PBE run on Cd1 Cu2 (I4/mmm) finished: unit cell volume = 89.21 Å³, number of formula units Z = 2, volume per atom = 14.87 Å³
r2SCAN run on ZnInGaSe2STe (P1) finished: unit cell volume = 188.6 Å³, number of atoms in the cell = 7
r2SCAN run on Ga4 Ir3 La2 Ni1 (P4̄m2) finished: unit cell volume = 186.0 Å³, number of formula units Z = 1
r2SCAN run on Ti3PtO (Cmcm) finished: unit cell volume (Z = 4) = 273.4 Å³, volume per atom = 13.67 Å³
PBEsol run on Ga1 Ge1 Sb1 Te4 (I4̄m2) finished: unit cell volume (14 atoms) = 398.4 Å³
PET-OMat-S (machine-learned potential) run on Co2 Mn1 (Cmcm) finished: unit cell volume = 125.7 Å³, number of atoms in the cell = 12
r²SCAN+rVV10 run on H1 I1 Pa1 Se1 (R3m) finished: unit cell volume (hexagonal axes, Z = 3) = 296.0 Å³
PBEsol+D3(BJ) run on ordered Mg₀.₅Cd₀.₅SiSb₂ (I4̄) finished: unit cell volume (16 atoms) = 462.6 Å³
optB88-vdW run on Ge1 Sb2 Se4 (I4̄m2) finished: unit cell volume = 387.1 Å³, number of atoms in the cell = 14
r²SCAN-L run on Ag3 Ba2 O6 Y1 (P4/mmm) finished: unit cell volume (Z = 1) = 206.1 Å³, volume per atom = 17.17 Å³
PET-MAD-S 1.6 (machine-learned potential) run on O6 Pb1 Sn1 Sr1 Ti1 (R3m) finished: unit cell volume (hexagonal axes, Z = 3) = 383.7 Å³
MACE-MPA-0 (machine-learned potential) run on Al1 Pt2 (Cmc2₁) finished: unit cell volume = 185.1 Å³, number of formula units Z = 4
MACE-MPA-0 (machine-learned potential) run on Cu3 Mg1 O4 (P3m1) finished: unit cell volume (Z = 2) = 188.2 Å³
PBEsol run on Ca1 Co1 Ge2 Pd1 (I4̄m2) finished: unit cell volume = 170.5 Å³, number of formula units Z = 2
PET-OMat-S (machine-learned potential) run on Bi3 La1 (Pm3̄m) finished: unit cell volume (Z = 1) = 126.6 Å³
r²SCAN+U run on Ba2CeUO6 (C2/m) finished: unit cell volume = 348.6 Å³, number of atoms in the cell = 20
r²SCAN+rVV10 run on Cl6 Cu1 In1 K2 (Fm3̄m) finished: unit cell volume (Z = 4) = 989.6 Å³
MACE-MPA-0 (machine-learned potential) run on L12 NbCo₃ finished: unit cell volume (4 atoms) = 48.65 Å³
r2SCAN run on La2Ga3Ge (Pmm2) finished: unit cell volume = 141.1 Å³, number of formula units Z = 1
r²SCAN+U run on Cu3NiO6 (P21/m) finished: unit cell volume (20 atoms) = 206.6 Å³
MACE-MPA-0 (machine-learned potential) run on Hf3 N5 Ti2 (R3̄m) finished: unit cell volume (hexagonal axes) = 326.6 Å³, number of formula units Z = 3
r²SCAN+rVV10 run on Ga1 Li1 Se4 Sn1 (I4̄) finished: unit cell volume = 364.8 Å³, number of formula units Z = 2
HSE06 run on Pd1 S2 Ti1 (R3̄m) finished: unit cell volume (hexagonal axes, 12 atoms) = 218.6 Å³, volume per atom = 18.22 Å³
r2SCAN run on Hf1 Li1 S2 (R3m) finished: unit cell volume (hexagonal axes) = 214.3 Å³, number of formula units Z = 3, volume per atom = 17.86 Å³
r2SCAN run on Bi5 In2 O12 (C2/m) finished: unit cell volume = 549.9 Å³, number of formula units Z = 2
HSE06 run on Ba2 In2 O5 (P4/mmm) finished: unit cell volume = 147.7 Å³, number of formula units Z = 1, volume per atom = 16.41 Å³
PET-OMat-S (machine-learned potential) run on Ga6Al5InAs3Sb9 (Cm) finished: unit cell volume (Z = 2) = 1386 Å³
r2SCAN run on Ag2HgSiTe4 (Pmn21) finished: unit cell volume = 505.1 Å³, number of atoms in the cell = 16
PET-OMat-S (machine-learned potential) run on Ni5 Si1 (P6̄2m) finished: unit cell volume (Z = 1) = 64.19 Å³
SevenNet-l3i5 (machine-learned potential) run on B1 C2 Pd2 (I4/mmm) finished: unit cell volume (Z = 2) = 109.7 Å³
r²SCAN+U run on La1 O24 P6 Ti4 (P1) finished: unit cell volume (Z = 1) = 452.6 Å³
CHGNet 0.3.0 (machine-learned potential) run on NbS (Cmcm) finished: unit cell volume (Z = 4) = 126.5 Å³